Calculated properties

r2SCAN meta-GGA run on PuRuSb (space group P-62m) finished: net magnetic moment = 4.56 μB/formula unit
rev-vdW-DF2 run on B1 cesium chloride finished: magnetic moment per formula unit = 0.00 μB
r2SCAN meta-GGA run on Mn₃FeSi₄ (space group No. 146) finished: total spin moment per formula unit = 7.23 μB
r2SCAN+rVV10 run on Li₂CuSb (space group No. 216) finished: total magnetic moment = 0.00 μB/formula unit
DFT (PBEsol) run on Fe₃Ni₂ (space group No. 12) finished: net magnetic moment = 8.76 μB/formula unit
r2SCAN meta-GGA run on Ca₂Ni₇P₄ (space group No. 31) finished: magnetic moment = 0.00 μB/formula unit
DFT (PBEsol) run on TiV₄C₄ (space group No. 12) finished: total magnetic moment = 0.00 μB/formula unit
r2SCAN0 run on Sr24Hf5SbO36 (space group P-3) (remark: the magnetic order is undecided) finished: net moment = 1.00 μB/formula unit